Calculated properties

Q: What does DFT-r2SCAN give for Sr2Pd3AsP2 (Immm)?
A: The mean Bader effective charge Q$_B$ of Sr is 1.42 e, the mean Bader effective charge Q$_B$ of Pd is -0.36 e, the mean Bader effective charge Q$_B$ of As is -0.53 e and the mean Bader effective charge Q$_B$ of P is -0.61 e.

Q: What does r²SCAN+U give for Cu$_3$HoO$_8$Pb$_2$Sr$_2$ (P2$_1$/c)?
A: The mean Bader effective charge Q$_B$ of Sr is 1.62 e, the mean Bader effective charge Q$_B$ of Pb is 1.16 e, the mean Bader effective charge Q$_B$ of Ho is 2.20 e, the mean Bader effective charge Q$_B$ of Cu is 0.91 e and the mean Bader effective charge Q$_B$ of O is -1.31 e.

Q: What does DFT-r2SCAN give for CeCuGe$_2$ (Cmcm)?
A: The mean Bader effective charge Q$_B$ of Ce is 1.50 e, the mean Bader effective charge Q$_B$ of Cu is -0.29 e and the mean Bader effective charge Q$_B$ of Ge is -0.60 e.

Q: What does r²SCAN+rVV10 give for C$_{12}$H$_{20}$N$_4$O$_2$ (P$\bar{1}$)?
A: The mean Bader effective charge Q$_B$ of C is 0.42 e, the mean Bader effective charge Q$_B$ of H is 0.08 e, the mean Bader effective charge Q$_B$ of O is -1.22 e and the mean Bader effective charge Q$_B$ of N is -1.05 e.

Task: estimate the r²SCAN+rVV10 result for FrLi3I4 (Pm, monoclinic).
Answer: mean Bader effective charge Q$_B$ of Fr 0.82 e, mean Bader effective charge Q$_B$ of Li 0.89 e and mean Bader effective charge Q$_B$ of I -0.88 e

Q: What does DFT-r2SCAN give for SiYZn$_3$ (I4mm)?
A: The mean Bader effective charge Q$_B$ of Y is 1.67 e, the mean Bader effective charge Q$_B$ of Zn is -0.23 e and the mean Bader effective charge Q$_B$ of Si is -0.97 e.

Q: What does DFT-r2SCAN give for AuRh$_3$Zr$_2$ (P$\bar{3}$m1)?
A: The mean Bader effective charge Q$_B$ of Zr is 1.73 e, the mean Bader effective charge Q$_B$ of Rh is -0.90 e and the mean Bader effective charge Q$_B$ of Au is -0.77 e.

Task: estimate the DFT-r2SCAN result for CuF$_4$Rb (P2$_1$/c).
Answer: mean Bader effective charge Q$_B$ of Rb 0.93 e, mean Bader effective charge Q$_B$ of Cu 1.62 e and mean Bader effective charge Q$_B$ of F -0.64 e

Task: estimate the DFT-r2SCAN result for WCo2Ni (P4/mmm).
Answer: mean Bader effective charge Q$_B$ of W 0.73 e, mean Bader effective charge Q$_B$ of Co -0.21 e and mean Bader effective charge Q$_B$ of Ni -0.31 e

Q: What does DFT-r2SCAN give for Ga$_3$La$_2$Pt$_4$Sn (P$\bar{4}$m2)?
A: The mean Bader effective charge Q$_B$ of La is 1.68 e, the mean Bader effective charge Q$_B$ of Pt is -1.30 e, the mean Bader effective charge Q$_B$ of Ga is 0.45 e and the mean Bader effective charge Q$_B$ of Sn is 0.48 e.

Q: What does r²SCAN+rVV10 give for CdCl$_6$Tc (P$\bar{3}$1m)?
A: The mean Bader effective charge Q$_B$ of Cd is 1.22 e, the mean Bader effective charge Q$_B$ of Tc is 1.71 e and the mean Bader effective charge Q$_B$ of Cl is -0.49 e.

Task: estimate the r²SCAN+rVV10 result for Cl$_6$O$_2$Os$_2$Pb (Immm).
Answer: mean Bader effective charge Q$_B$ of Pb 1.32 e, mean Bader effective charge Q$_B$ of Os 1.73 e, mean Bader effective charge Q$_B$ of O -0.94 e and mean Bader effective charge Q$_B$ of Cl -0.48 e

Q: What does DFT-r2SCAN give for LaPd4Cu (Cmmm)?
A: The mean Bader effective charge Q$_B$ of La is 1.68 e, the mean Bader effective charge Q$_B$ of Pd is -0.44 e and the mean Bader effective charge Q$_B$ of Cu is 0.07 e.

Task: estimate the DFT-r2SCAN result for Au$_3$Ga$_2$Pd (C2/m).
Answer: mean Bader effective charge Q$_B$ of Pd -0.46 e, mean Bader effective charge Q$_B$ of Au -0.25 e and mean Bader effective charge Q$_B$ of Ga 0.61 e

Q: What does DFT-r2SCAN give for F$_2$HgIn$_2$ (I4/mmm)?
A: The mean Bader effective charge Q$_B$ of Hg is -0.20 e, the mean Bader effective charge Q$_B$ of In is 0.93 e and the mean Bader effective charge Q$_B$ of F is -0.83 e.

Task: estimate the r²SCAN+U result for As$_3$GdMn$_3$Na$_3$O$_{15}$ (P6$_3$/m).
Answer: mean Bader effective charge Q$_B$ of Na 0.90 e, mean Bader effective charge Q$_B$ of Gd 2.30 e, mean Bader effective charge Q$_B$ of Mn 1.86 e, mean Bader effective charge Q$_B$ of As 2.81 e and mean Bader effective charge Q$_B$ of O -1.27 e